NaBiTe2 (R-3m) was studied in r2SCAN+rVV10 shifted to the HSE06 gap, where its refractive index in the long-wavelength limit equals 3.60, its electronic contribution to the dielectric constant equals 12.9, its refractive index at a wavelength of 589 nm equals 5.17, its long-wavelength Δn equals 0.370, its optical birefringence at 589 nm equals 1.427 and its optical absorption edge at 1 μm⁻¹ (direct transitions only) equals 1.94 eV.

Within a fit to the RPA's screening (on r2SCAN's bands), orthorhombic Mg2CdZnS4 (Pmn21) is found to have an inverse screening length of 1.22 Å⁻¹.

Within r2SCAN meta-GGA, orthorhombic Zr3PdPt2ZnGa2 (Amm2) is found to have a V/N of 17 Å3/atom.

Heusler ScCu2In was studied in r2SCAN meta-GGA, where its shear modulus of elasticity equals 52.1 GPa, its Young's modulus equals 135 GPa, its ν equals 0.29, its mass density equals 7.40 g/cm³, its bulk modulus −V(∂P/∂V) equals 109 GPa and its universal elastic anisotropy index equals 1.4.

Within r2SCAN+rVV10, monoclinic Rb2SrPb2S4 (C2/m) is found to have an E_hull of 40 meV atom⁻¹, a cohesion energy of 3.72 eV/atom, a mass density of 4.75 g/cm³ and a formation energy per atom including spin-orbit coupling of -1.228 eV/atom.

Within r2SCAN+U, trigonal LiAmVF6 (P-31c) is found to have a calculated electronic band gap of 0.0 eV.

monoclinic Be2Sn2AsP3 (C2) was studied in r2SCAN meta-GGA, where its largest longitudinal piezoelectric stress constant equals 0.09 C/m², its effective d_33 along the optimum direction equals 0.6 pC/N, its maximum piezoelectric strain constant in shear equals 1.0 pC/N, its absolute value of the hydrostatic piezoelectric modulus d_h equals 0.4 pC/N, its effective g_33 along the optimum direction equals 5.5 mV m/N and its max. coupling kt² equals 0.0 %.

rhombohedral Cs4K3NaCl8 (R-3m) was studied in r2SCAN+rVV10, where its conduction-band effective mass parallel to the ab plane equals 0.43 m0 and its effective mass of electrons along the crystallographic c axis equals 0.49 m0.

Within r2SCAN meta-GGA, cubic Ta3FeAl2C (Fd-3m) is found to have a V/N of 14 Å3/atom.

Within r2SCAN with spin–orbit coupling, orthorhombic Ag2SnSe3 (Imm2) (remark: The undoped crystal's own electrons and holes change the coefficient by 10 μV/K or more up to 10²⁰ per cm³ at 300 K, up to 10²⁰ at 600 K and up to 10²⁰ at 900 K, and the second set's often at heavier doping and lower temperature too. Those values, of which some even have their sign reversed, hang on the overlap, and on giving electrons and holes the same relaxation time. r2SCAN can close a real gap) is found to have an undoped conductivity σ divided by scattering time τ at 300 K of 2.8 ×10¹⁸ per Ω m s, an undoped conductivity σ divided by scattering time τ at 600 K of 5.6 ×10¹⁸ per Ω m s and an undoped conductivity σ divided by scattering time τ at 900 K of 9.4 ×10¹⁸ per Ω m s.

A dilute V impurity in fcc platinum was studied in r2SCAN meta-GGA (remark: it replaces Pt), where its solution energy relative to the elemental solute equals -2.55 eV, its heat of solution ΔH_sol at the solubility limit equals 0.09 eV and its solute-induced volume change equals -2.6 Å³ per solute atom.

Ca on Ge's site in Ca5Ge3O11 (P-1) (site 2i at 0.45 0.43 0.27) was studied in HSE06 hybrid DFT, where its (−1/−2) thermodynamic transition level above the valence band edge equals 2.29 eV and its (−1/−2) thermodynamic transition level below the conduction band edge equals 2.90 eV.

monoclinic Sr2Ag(BO3)2 (C2/m) was studied in r2SCAN and HSE06, where its ω_LO,max equals 1415 cm^-1.

RuMoSi4C6 (P3m1) was studied in r2SCAN+SOC, where its density of states within about 0.4 eV of the Fermi energy equals 0.253 states/eV per atom.

Within r2SCAN+D3, rock-salt vanadium mononitride is found to have a spin moment per V atom of 1.02 μ_B.

orthorhombic Mo3Cr3Ga2 (Pmm2) was studied in r2SCAN meta-GGA, where its free-carrier plasma frequency equals 2.42 eV, its v_F,rms equals 2.65 ×10⁵ m/s, its ρλ equals 24.2 ×10⁻¹⁶ Ω m², its minimum plasma frequency equals 2.15 eV, its maximum plasma frequency equals 2.72 eV and its ρλ product along the best axis equals 18.9 ×10⁻¹⁶ Ω m².

Within HSE06 hybrid DFT, tetragonal NiNbO4 (I41md) is found to have a calculated electronic band gap of 2.1 eV.

Within r2SCAN+rVV10, P-62m Pd2Si(10-10) on I41/amd YVO4(100) is found to have a shortest nearest-neighbour distance across the interface of 1.71 angstrom.

tetragonal TiTaNi14 (P4/mmm) was studied in r2SCAN meta-GGA, where its μ_Ti equals -0.15 μ_B and its μ_Ta equals -0.08 μ_B.

rhombohedral trithiazyl trifluoride(01-12) surface (R-3) was studied in r2SCAN+rVV10, where its surface energy equals 0.1 J m⁻².

Within r2SCAN+rVV10 with HSE06 band edges, NaF (100) [Fm-3m] on top of PbTiO3 (100) [P4mm] is found to have a valence band lineup (NaF measured from PbTiO3) of -3.46 eV and a conduction band lineup (NaF measured from PbTiO3) of 2.52 eV.

Within r2SCAN meta-GGA, Ba3CaLa2Cu6O13 (Cm) is found to have an E_hull of 22 meV atom⁻¹, a cohesion energy of 5.12 eV/atom and a mass density of 6.15 g/cm³.

orthorhombic Sc2RhCuGa4 (Amm2) was studied in r2SCAN meta-GGA, where its C_abs/V of a small sphere in water (400–700 nm) equals 14 μm²/μm³ and its C_abs/V of a small sphere in water (700–1350 nm) equals 5.2 μm²/μm³.

tetragonal Ca3W2N6 (I4/mmm) was studied in DFT (PBEsol), where its density of states within about 0.4 eV of the Fermi energy equals 0.097 states/eV per atom.